Calculated properties

Sr6ZnFe2WO14 (space group C2) by r2SCAN+U (remark: the magnetic order is undecided) => net magnetic moment 8.00 μB per formula unit
PbCu(AsO4)(OH) (space group Pnma) by r²SCAN => net moment 1.00 μB/formula unit
CaPbRu2O6 (space group P4/mmm) by r²SCAN (remark: another spin order may be lower) => total spin moment 4.18 μB/formula unit
NaCoIrO4 (space group P4122) by PBE+U (remark: another spin order may be lower) => total spin moment 2.40 μB/formula unit
Mn2ReFeB4 (space group Pm) by BEEF-vdW (remark: another spin order may be lower) => net moment per formula unit 5.91 μB
yttrium titanium tantalate (space group Pc) by r²SCAN => magnetic moment 0.00 μB/formula unit
Zr4NbMo12SbO48 (space group P31m) by r2SCAN+rVV10 => total magnetic moment per formula unit 0.00 μB
LiMoO2 (space group I41/amd) by r2SCAN+U => magnetic moment 0.00 μB/formula unit
Mn2B2Sn (space group Cmmm) by GGA-PBEsol (remark: another spin order may be lower) => net moment per formula unit 0.74 μB
TiNb3O (space group P4/nmm) by GGA-PBEsol => total magnetic moment 0.00 μB per formula unit
CsBaBi2O6 (space group Fm-3m) by r2SCAN+rVV10 => total spin moment 0.00 μB/formula unit
Zr2CuPdAl2 (space group C2/m) by PBEsol+SOC => total magnetic moment 0.03 μB per formula unit